DFT results

compound & symmetry & case & method & result & experiment \\
\hline
KMn$_{2}$SnBr$_{8}$ & P$\bar{3}$, trigonal & - & HSE & maximum absolute local magnetic moment on Mn (atomic-sphere integration) 4.34 Bohr magnetons; maximum absolute local magnetic moment on Sn (atomic-sphere integration) 0.21 Bohr magnetons & - \\
ErPd3S4 & Pm-3n & - & r²SCAN & temperature coefficient of resistivity at 300 K 0.36 % per K; electrical resistivity at 77 K 17 μΩ-cm; resistivity of a 8 nm nanowire along the most favorable of the three axes at 300 K 120 μΩ-cm; current-weighted carrier mean free path ℓ (300 K) 3.8 nm; Drude lifetime τ$_{D}$ at T = 300 K 7.6 fs; electronic part of the thermal conductivity at 300 K derived from the electrical resistivity via the W–F law 7.5 W/m·K & - \\
Na$_{3}$Zn$_{2}$SbO$_{6}$ & C2/m, monoclinic & temperature: 300 & r²SCAN & lattice thermal conductivity κ$_{L}$ in the c direction at 300 K from the phonon BTE with the r2SCAN functional 4.24 W/m·K & - \\
copper containing dissolved nitrogen at 500 kelvin & - & - & r²SCAN & free energy of grain boundary segregation -0.618 eV; minimum segregation energy -0.872 eV; solute misfit volume 9.884 Å³ & - \\
LiSr$_{2}$LaTe$_{4}$ & P2/m, monoclinic & - & r²SCAN+rVV10 & mean atoms-in-molecules (AIM) charge on Li 0.92 e; mean atoms-in-molecules (AIM) charge on Sr 1.47 e; mean atoms-in-molecules (AIM) charge on La 1.76 e; mean atoms-in-molecules (AIM) charge on Te -1.40 e & - \\
AgCd2AlS4 & I-42m & (101) surface & r²SCAN & surface ionization potential 6.0 eV & - \\
Zr$_{4}$O$_{2}$SbS & P$\bar{6}$m2, hexagonal & +1.5% [0001]/[1$\bar{1}$00] shear strain & DFT-LDA & density of electronic states g(E) within roughly 0.2 eV on either side of the Fermi level 0.507 states/eV per atom & - \\
ZrRu2Ge & P4/mmm & - & r²SCAN & theoretical density 9.958 g/cc; mean nearest-neighbour distance 2.709 angstrom; lattice parameter a 4.327 angstrom; unit-cell edge length c 3.260 angstrom; mean distance between the zirconium site and the 8 closest atoms 2.709 angstrom & - \\
La$_{2}$ScVO$_{6}$ & P2$_{1}$/c, monoclinic & - & r²SCAN+U & bulk-to-shear modulus ratio 2.07; compressional wave velocity 6.77 km/s; transverse wave speed c$_{T}$ 3.67 km/s; Debye sound velocity v$_{D}$ 4.09 km/s; Debye temperature θ$_{D}$ 522 K; κ$_{ph}$,min 1.4 W/m·K & - \\
Cs$_{3}$Y(PO$_{4}$)$_{2}$ & P2$_{1}$, monoclinic & F$_{O}$, 2a position with (x, y, z) = (0.43, 0.32, 0.99) & r²SCAN with HSE06 band edges & (+1/-1) level relative to the valence band maximum 4.14 eV; (+1/-1) level's depth below the conduction band minimum 2.12 eV & - \\
TlGeF3 & P1 & wavelength: 1064 & crystal optics for second-harmonic generation (r²SCAN+rVV10's bands, shifted to HSE06's gap) & birefringent walk-off at the best phase-matching orientation for a 1064 nm pump 2.1 degrees; optical birefringence at 1064 nm 0.119; shortest wavelength generated by phase-matched frequency doubling 309 nm & - \\
Fm-3m KH(110) on I-42d CuInS2(110) & - & - & r²SCAN+rVV10 & work of separation (WoS) 1.18 J/m^2; shortest distance across the interface 1.62 angstrom; dipole-induced potential shift at the interface -3.29 eV & - \\
Zn & C2/m, monoclinic & - & r²SCAN & B$_{0}$ 79 GPa & Zn (P63/mmc): bulk modulus 59.8 GPa (300 K) \\
ordered MgTe$_{0.8}$S$_{0.2}$ & I$\bar{4}$m2, tetragonal & hole transport & HSE06 + spin-orbit coupling & Seebeck coefficient S at T = 300 K and doping concentration 1e+18 cm⁻³ 470 μV K⁻¹; Seebeck coefficient S at T = 300 K and doping concentration 1e+19 cm⁻³ 280 μV K⁻¹; Seebeck coefficient S at T = 300 K and doping concentration 1e+20 cm⁻³ 137 μV K⁻¹; Seebeck coefficient S at T = 300 K and doping concentration 1e+21 cm⁻³ 54 μV K⁻¹ & - \\
Y$_{2}$RuGa$_{3}$ & P6$_{3}$/mmc, hexagonal & - & r²SCAN & ε$_{1}$ at 633 nm 3.1; imaginary dielectric function ε$_{2}$(633 nm) 20 & - \\
RhPt$_{5}$Cu$_{2}$Al$_{2}$ & Amm2, orthorhombic & - & r²SCAN & B$_{0}$ 224 GPa & - \\